Simulation summary

Zr2WTiSi4 [Pm]; r²SCAN; conventional cell volume 127.4 Å³; number of atoms in the cell 8
MnIrCoSn [F-43m]; TPSS; conventional cell volume (Z = 4) 231.7 Å³
PbSnMgTe3 [Imm2]; r²SCAN; conventional cell volume 376.8 Å³; number of atoms in the cell 12
LaFeSb2 [P4/nmm]; r2SCAN+rVV10 (remark: not the ground state; doubtful); conventional cell volume (8 atoms) 191.8 Å³
LaOsSi [P213]; r²SCAN; conventional cell volume 266.3 Å³; number of formula units Z 4
(C6H2O2Cl2)(Cl2) [P-1]; r2SCAN+rVV10; conventional cell volume (14 atoms) 205.4 Å³
Ti4Mo2Mn7 [R-3m]; GGA-PBEsol; conventional cell volume (hexagonal axes, Z = 3) 499.2 Å³; volume per atom 12.80 Å³
Sc2AlTl [Fm-3m]; HSE; conventional cell volume (Z = 4) 341.2 Å³
cubic K2PtBr6 [Fm-3m]; r²SCAN; conventional cell volume (36 atoms) 1114 Å³
HfZrAg [P4/nmm]; PET-MAD-S 1.6 (machine-learned potential); conventional cell volume 125.3 Å³; number of atoms in the cell 6; volume per atom 20.89 Å³
CsLiCd3O4 [Cm]; r²SCAN; conventional cell volume (Z = 2) 287.7 Å³; volume per atom 15.98 Å³
HfTiMo2N2 [Pm]; MACE-MPA-0 (machine-learned potential); conventional cell volume 76.36 Å³; number of formula units Z 1
Hf3S4Se2 [P3m1]; PET-MAD-S 1.6+D3(BJ) (machine-learned potential); conventional cell volume 208.8 Å³; number of formula units Z 1; volume per atom 23.20 Å³
EuGe2-type BaSi2; GGA-PBEsol; conventional cell volume (Z = 1) 73.89 Å³; volume per atom 24.63 Å³
HfCoB3 [Cmcm]; r²SCAN; conventional cell volume 181.6 Å³; number of formula units Z 4
Al2Ge2Se3S [Fmm2]; r²SCAN; conventional cell volume 735.6 Å³; number of atoms in the cell 32
Fr2Mn2Br5Cl [Amm2]; GGA-PBEsol (remark: not the ground state); conventional cell volume (20 atoms) 634.9 Å³
Si2GeO6 [C2]; GGA-PBE; conventional cell volume (18 atoms) 245.7 Å³
In5BiSe [P-3m1]; r2SCAN+rVV10; conventional cell volume (Z = 2) 416.9 Å³
B2 YIr [Pm-3m]; r²SCAN; conventional cell volume 39.91 Å³; number of atoms in the cell 2
Al2B4N5P [P3m1]; PBE+D3(BJ); conventional cell volume (12 atoms) 123.7 Å³
TiNbSi4 [F222]; PET-MAD-S 1.6 (machine-learned potential); conventional cell volume 341.0 Å³; number of formula units Z 4
KMn3Fe2O8(OH)3 [P63/m]; r2SCAN+U; conventional cell volume 384.8 Å³; number of atoms in the cell 40
Ga2AlInAsBi3 [Cm]; GGA-PBEsol; conventional cell volume (Z = 2) 492.0 Å³
Fe2P-type Pt2Ge; GGA-PBEsol; conventional cell volume (9 atoms) 137.1 Å³; volume per atom 15.23 Å³
Hf3Ru3SiP2 [P-62m]; GGA-PBE; conventional cell volume 137.6 Å³; number of atoms in the cell 9; volume per atom 15.29 Å³
Li2CuAs [F-43m]; r²SCAN; conventional cell volume (16 atoms) 209.1 Å³
KCuSe [P-6m2]; SevenNet-l3i5 (machine-learned potential); conventional cell volume (Z = 1) 75.47 Å³
NbPt2 [Immm]; MACE-MPA-0 (machine-learned potential); conventional cell volume 97.72 Å³; number of atoms in the cell 6; volume per atom 16.29 Å³
YTaO4 [P-4m2]; GGA-PBEsol; conventional cell volume (Z = 1) 67.37 Å³; volume per atom 11.23 Å³
Ba3TiS5 [I4/mcm]; r²SCAN; conventional cell volume 1004 Å³; number of atoms in the cell 36
Sm7Cd6Si2 [Cmmm]; r²SCAN; conventional cell volume 782.4 Å³; number of formula units Z 2